{"compound": "SrAl2TeO6", "space_group": "C2/c", "method": "DFT-r2SCAN", "electron Frohlich coupling": 4.31, "electron polaron binding [meV]": 302, "electron polaron mass [m_e]": 7.0, "hole Frohlich coupling": 8.21, "mean longitudinal polar phonon [meV]": 65}
{"compound": "HfGeSe3", "space_group": "Pnma", "method": "r2SCAN+rVV10 and r2SCAN", "electron Frohlich coupling": 1.49, "electron polaron binding [meV]": 31, "hole Frohlich coupling": 1.80, "hole polaron binding [meV]": 38, "hole polaron mass [m_e]": 1.9, "mean longitudinal polar phonon [meV]": 21}
{"compound": "ErMoO4Br", "space_group": "P-1", "method": "DFT-r2SCAN", "electron Frohlich coupling": 4.25, "electron polaron binding [meV]": 192, "electron polaron mass [m_e]": 5.1, "mean longitudinal polar phonon [meV]": 42}
{"compound": "phosphorus dioxide fluoride (PO2F)", "space_group": "P2_12_12_1", "method": "r2SCAN+rVV10 and r2SCAN", "electron Frohlich coupling": 2.61, "electron polaron binding [meV]": 168, "electron polaron mass [m_e]": 0.98, "hole Frohlich coupling": 7.78, "mean longitudinal polar phonon [meV]": 62}
{"compound": "In5P3S3", "space_group": "Pmm2", "method": "r2SCAN+rVV10 and r2SCAN", "electron Frohlich coupling": 0.490, "electron polaron binding [meV]": 13, "electron polaron mass [m_e]": 0.16, "mean longitudinal polar phonon [meV]": 25}
{"compound": "chalcopyrite cadmium silicon diarsenide", "space_group": "I-42d", "method": "DFT-r2SCAN", "electron Frohlich coupling": 0.102, "electron polaron binding [meV]": 2.8, "electron polaron mass [m_e]": 0.079, "hole Frohlich coupling": 0.175, "hole polaron binding [meV]": 4.7, "mean longitudinal polar phonon [meV]": 27}
{"compound": "SrCuN", "space_group": "Pnma", "method": "DFT-r2SCAN", "electron Frohlich coupling": 0.517, "electron polaron binding [meV]": 18, "electron polaron mass [m_e]": 0.30, "hole Frohlich coupling": 1.44, "hole polaron binding [meV]": 52, "hole polaron mass [m_e]": 2.7}
{"compound": "β-strontium carbodiimide", "method": "DFT-r2SCAN", "electron Frohlich coupling": 2.65, "electron polaron binding [meV]": 131, "electron polaron mass [m_e]": 1.0, "hole Frohlich coupling": 3.90, "hole polaron binding [meV]": 192, "hole polaron mass [m_e]": 3.2}
{"compound": "Ga3AsS3", "space_group": "Cm", "method": "DFT-r2SCAN", "electron Frohlich coupling": 0.489, "electron polaron binding [meV]": 16, "electron polaron mass [m_e]": 0.20, "hole Frohlich coupling": 1.07, "hole polaron binding [meV]": 37, "hole polaron mass [m_e]": 0.92}
{"compound": "KBi2CuS4", "space_group": "Cmc2_1", "method": "DFT-r2SCAN", "electron Frohlich coupling": 1.34, "electron polaron binding [meV]": 35, "electron polaron mass [m_e]": 0.49}
{"compound": "zinc blende beryllium polonide", "space_group": "F-43m", "method": "DFT-r2SCAN", "electron Frohlich coupling": 0.163, "electron polaron binding [meV]": 9.3, "electron polaron mass [m_e]": 0.37, "hole Frohlich coupling": 0.162, "hole polaron binding [meV]": 9.3, "hole polaron mass [m_e]": 0.40}
{"compound": "Mg30CdZnO32", "space_group": "P4/mmm", "method": "DFT-r2SCAN", "electron Frohlich coupling": 1.79, "electron polaron binding [meV]": 157, "electron polaron mass [m_e]": 0.55, "hole Frohlich coupling": 4.76, "hole polaron binding [meV]": 435, "mean longitudinal polar phonon [meV]": 85}
{"compound": "Sr3Se2S", "space_group": "P-3m1", "method": "r2SCAN+rVV10 and r2SCAN", "electron Frohlich coupling": 1.72, "electron polaron binding [meV]": 51, "electron polaron mass [m_e]": 0.57, "hole Frohlich coupling": 2.17, "hole polaron binding [meV]": 65, "hole polaron mass [m_e]": 1.2}
{"compound": "BiMg2InO6", "space_group": "R3", "method": "DFT-r2SCAN", "electron Frohlich coupling": 1.16, "electron polaron binding [meV]": 79, "electron polaron mass [m_e]": 0.44, "mean longitudinal polar phonon [meV]": 68}
{"compound": "rock salt barium monosulfide", "space_group": "Fm-3m", "method": "r2SCAN+rVV10 and r2SCAN", "electron Frohlich coupling": 2.10, "electron polaron binding [meV]": 69, "electron polaron mass [m_e]": 0.69, "hole Frohlich coupling": 3.03, "hole polaron binding [meV]": 101, "hole polaron mass [m_e]": 1.8}